DFT results

Task: estimate the HSE06+SOC result for TlBSe3 (space group Cc, #9).
Answer: undoped Seebeck coefficient at 900 K in the density-of-states scattering model -712 μV K⁻¹

Q: What does HSE06+SOC give for Ir6Sn5B2 (iridium tin boride) (space group P-62m, #189)?
A: The undoped Seebeck coefficient at 300 K in the density-of-states scattering model is 3 μV K⁻¹, the undoped Seebeck coefficient at 600 K in the density-of-states scattering model is 0 μV K⁻¹ and the undoped Seebeck coefficient at 900 K in the density-of-states scattering model is 1 μV K⁻¹.

Task: estimate the r2SCAN+SOC result for Y2ScIn3Te6 (space group C2/m) (remark: The undoped crystal's own electrons and holes change the coefficient by 10 μV/K or more up to 10¹⁹ per cm³ at 300 K, up to 10¹⁹ at 600 K and up to 10²⁰ at 900 K, and the second set's often at heavier doping and lower temperature too. Those values, of which some even have their sign reversed, hang on the overlap, and on giving electrons and holes the same relaxation time. r2SCAN can close a real gap. HSE06 gives these bands no gap).
Answer: undoped Seebeck coefficient at 300 K in the density-of-states scattering model 72 μV K⁻¹, undoped Seebeck coefficient at 600 K in the density-of-states scattering model 51 μV K⁻¹ and undoped Seebeck coefficient at 900 K in the density-of-states scattering model 45 μV K⁻¹

Q: What does HSE06+SOC give for AgInTe2 (space group I-42d)?
A: The undoped Seebeck coefficient at 600 K in the density-of-states scattering model is -664 μV K⁻¹ and the undoped Seebeck coefficient at 900 K in the density-of-states scattering model is -441 μV K⁻¹.